Formula	Symmetry	System	Method	Remark	Result
(110)-oriented EuPb surface	#123	-	r²SCAN	-	r2SCAN E_ads(NH₃, molecular) -0.78 eV
Sc₁₁Nb₃O₂₄	#1	V_O defect, Wyckoff position 1a (0.47, 0.15, 0.01)	r²SCAN with HSE06 band edges	further charges may be stable	ZPL (h⁺ capture at q = +1) 3.83 eV; structural relaxation energy after a defect of charge +1 captures a hole 1.11 eV; mean phonon energy Eph for capture of a hole by the +1 charge state 58 meV; lower bound on the HR factor for hole capture at charge +1 19.1; classical NMP hole-capture barrier (initial charge state +1) 1.68 eV; luminescence band maximum for radiative capture of a hole by the defect with charge +1 2.73 eV
M-dysprosium tantalate	-	600 K	r²SCAN	-	frequency at which the normalised accumulated lattice thermal conductivity for 100 nm crystallites reaches 50% 83 1/cm; frequency at which the normalised accumulated lattice thermal conductivity for 100 nm crystallites reaches 90% 412 1/cm
YCuGe	P63/mmc	-	r²SCAN	-	unscreened Drude ħω_p 2.65 eV; minimum unscreened plasma energy over polarizations 1.80 eV; lowest bulk plasmon energy 14.72 eV; plasmonic figure of merit −ε′/ε″ at 633 nm 0.40; opaque-surface solar absorptance α_sol 47 %; visible light transmission (VLT) through a 10 nm film 36 %
LaScO₃/KNbO₃ interface on K₀.₅Ag₀.₅Ta₀.₅Sb₀.₅O₃(001)	-	-	a dielectric-dependent hybrid+SOC	this method failed a lab check: barrier for electrons	CBM of the second layer relative to the first layer -3.318 eV
amorphous SiO2	-	In on Si's site	HSE06	this method failed its lab check; a learned potential made the glass; HSE06 spreads holes too much in silica	σ of ε(0/-1) − E_VBM over sites 0.12 eV
Pr2NiO4	Cmce	-	r²SCAN+U	-	energy separation to the next valence band of the same spin 0.77 eV
Y₄GeTe₄	#12	300 K	r²SCAN+rVV10	-	κL,a 3.5 W/m·K; κL along b 6.3 W/m·K; c-axis phonon thermal conductivity kph 3.8 W/m·K
SrP₃	#12	-	HSE06+SOC	-	Seebeck coefficient along the maximum-conductivity direction at zero doping and T = 300 K 144 μV/K; Seebeck coefficient along the maximum-conductivity direction at zero doping and T = 600 K 160 μV/K; Seebeck coefficient along the maximum-conductivity direction at zero doping and T = 900 K 146 μV/K; intrinsic Seebeck coefficient along the second most conductive axis at 300 K -295 μV/K; intrinsic Seebeck coefficient along the second most conductive axis at 600 K -191 μV/K; intrinsic Seebeck coefficient along the second most conductive axis at 900 K -149 μV/K
tungsten diarsenide	#12	N_As defect (6-fold site), 1 of 24 replaced	r²SCAN+D3(BJ)-ATM	-	D(E) averaged from about 0.4 eV below to about 0.4 eV above EF 0.377 states/eV per atom
MnRhAs₂	#31	-	r²SCAN	-	mean net atomic charge of Mn from Bader analysis 0.91 e; mean net atomic charge of Rh from Bader analysis -0.17 e; mean net atomic charge of As from Bader analysis -0.37 e
La₂TiWS₆	#11	-	r²SCAN+rVV10	the magnetic order is undecided	net magnetic moment μ 0.08 μB/atom
cubic antiperovskite Sr₃BiN	-	300 K	r²SCAN+rVV10	-	phonon frequency at which cumulative κ_lat reaches 50% of the total 65 1/cm; phonon frequency at which cumulative κ_lat reaches 90% of the total 288 1/cm
Na₂SrPbBr₆	#146	-	r²SCAN shifted to the HSE06 gap+SOC	-	direct absorption edge (α = 1 μm⁻¹) 4.02 eV; computed absorption onset relative to the band gap 0.02 eV; direct absorption edge (α = 10 μm⁻¹) 4.02 eV; direct absorption coefficient at 589 nm 0.00 per μm; ideal PCE at 0.5 μm absorber thickness (direct transitions only) 0.0 %
Li₃Nd₂PmSe₆	#12	-	r²SCAN	-	a-axis electron effective mass 0.42 m0; electron effective mass along b 0.42 m0; effective mass of electrons along the ab-plane normal 0.50 m0
Ba₂ZnF₆	#139	-	r²SCAN with HSE06 band edges	only lower bounds	depth of the n-type pinning level below EC 2.30 eV
OsSbSe	#14	Hᵢ defect	DD-RSH-CAM	-	(+1/0) CTL above the VBM 1.13 eV; (+1/0) CTL below the CBM 0.49 eV; (0/-1) CTL above the VBM 1.16 eV; (0/-1) CTL below the CBM 0.47 eV
LiMn2N3	R-3m	-	r²SCAN	-	maximum on-site magnetic moment 2.01 μB; magnetization 0.00 T; Fermi-level spin polarization magnitude 0.00 %; ferromagnetic stabilization energy relative to the lowest competing magnetic order -184 meV per magnetic atom
MnPt₅Sb	#123	-	r²SCAN	-	N(EF) including spin-orbit coupling 0.45 per eV per atom
Zn₄InP₅	#62	-	r²SCAN+rVV10	-	formation energy -0.25 eV per atom
Ti₅Si₃O	#193	-	r²SCAN	-	phonon energy ħω below which 50% of the resistivity ρ(77 K) arises 22 meV
AgBa₂Fe₂N₃	#9	-	MACE-MPA-0 (machine-learned potential)	-	formation energy -0.33 eV per atom
NdBrCl₂	#11	-	r²SCAN+rVV10	-	formation energy -2.57 eV per atom
wollastonite (CaSiO3)	P-1	neutral Si vacancy, site 2i at 0.23 0.11 0.31, Si-rich	r²SCAN	-	change in net magnetic moment 0.0 μB
Sc3Sn	P63/mmc	-	r²SCAN	-	scandium 3d occupation number per atom 1.9; Sc 3d-band center vs. EF (occupied states) -1.42 eV; tin 5s occupation number per atom 1.4; Sn 5s-band center vs. EF (occupied states) -8.10 eV; tin 5p occupation number per atom 3.5; Sn 5p-band center vs. EF (occupied states) -2.81 eV
Rb₆BaI₈	#225	-	r²SCAN	-	B0 9 GPa
Sr₃H₅Br	#63	-	r²SCAN	-	electron effective mass along b 0.62 m0; electron effective mass along c 0.89 m0; a-axis electron effective mass 0.93 m0
Ba3ThS7	Imm2	-	r²SCAN+rVV10	-	κph,a (300 K, r2SCAN BTE) 3.29 W/m·K; b-axis lattice thermal conductivity at 300 K from the Boltzmann transport equation with r2SCAN 2.91 W/m·K; c-axis κ_lat at 300 K from first-principles Boltzmann transport (r²SCAN) 2.18 W/m·K; phonon MFP at 50% of cumulative κL at 300 K from the Boltzmann transport equation with r2SCAN 43.0 nm; average lattice thermal conductivity κL at 300 K without isotope scattering (Boltzmann transport equation, r2SCAN) 2.80 W/m·K; proportion of heat-carrying phonon scattering due to four-phonon interactions in an r2SCAN BTE calculation at 300 K 6.1 %
Tl2Mg(SO4)2·6H2O	P21/c	-	r²SCAN	-	VB1–VB2 splitting 0.00 eV
AgInTeSe	#24	-	HSE06+SOC	-	intrinsic carrier conc. (T = 600 K) 4.2e+15 cm^-3; intrinsic carrier conc. (T = 900 K) 1.2e+17 cm^-3
Li₂Au₄AlSn	#166	-	r²SCAN	-	gold 5d occupation number per atom 9.7; Au 5d-band center vs. EF (occupied states) -5.05 eV; aluminum 3p occupation number per atom 2.7; Al 3p-band center vs. EF (occupied states) -4.08 eV; tin 5s occupation number per atom 1.6; Sn 5s-band center vs. EF (occupied states) -7.52 eV
Sn₃SeS₂	#164	electron carriers	HSE06+SOC	-	thermoelectric power (TEP) at 900 K with doping of 1e+18 per cubic centimetre -20 μV/K; thermoelectric power (TEP) at 900 K with doping of 1e+19 per cubic centimetre -47 μV/K; thermoelectric power (TEP) at 900 K with doping of 1e+20 per cubic centimetre -150 μV/K; thermoelectric power (TEP) at 900 K with doping of 1e+21 per cubic centimetre -77 μV/K